DFT results

Compound  Symmetry  Case  Theory  Surface energy per unit area [J/m²]
triclinic barium ethanedioate(-112) slab  P-1, No. 2  top layer 2 O (out of BaO2), then Ba (out of BaO2) and O  DFT (r2SCAN)  0.45